Computed values

With SCAN+rVV10, we obtain for Nb2Fe (P-3m1) (on the lattice of Nb2Ru) a D(E) averaged from about 0.2 eV below to about 0.2 eV above E_F of 0.880 states/eV per atom, a spin polarization P close to the Fermi level of 13.19 % and a largest local spin magnetic moment μ_spin of 2.216 μB. With r²SCAN + spin-orbit coupling, we obtain for Ag2CdSiO4 (I-4) (remark: The undoped crystal's own electrons and holes change the coefficient by 10 μV/K or more up to 10¹⁸ per cm³ at 300 K, up to 10¹⁹ at 600 K and up to 10²⁰ at 900 K, and the second set's often at heavier doping and lower temperature too. Those values, of which some even have their sign reversed, hang on the gap, and on giving electrons and holes the same relaxation time. r2SCAN usually makes a gap too narrow. HSE06 gives these bands a gap of 1.24 eV) an undoped Seebeck coefficient at 300 K in the density-of-states scattering model of -438 μV/K, an undoped Seebeck coefficient at 600 K in the density-of-states scattering model of -258 μV/K and an undoped Seebeck coefficient at 900 K in the density-of-states scattering model of -197 μV/K. With DFT-r2SCAN, we obtain for Y2Ni3ZnSn4 (P-4m2, no. 115) an unscreened Drude plasma frequency ħω_p of 4.65 eV, a smallest principal value of unscreened ħω_p of 4.05 eV, a lowest-energy plasmon of 14.36 eV, a solar absorptivity of the opaque material of 46 %, a luminous transmittance of a 10 nm thick film of 29 % and a hyperbolic spectral bandwidth Δ(ħω) of 0.00 eV. Calculations on WO2(TeO3) (Cc, no. 9) with DFT-r2SCAN yield a stiffness matrix element C11 of 60.2 GPa, a stiffness matrix element C12 of 22.9 GPa, a stiffness matrix element C13 of 50.6 GPa, a stiffness matrix element C22 of 113 GPa, a stiffness matrix element C23 of 10.9 GPa and a stiffness matrix element C33 of 153 GPa.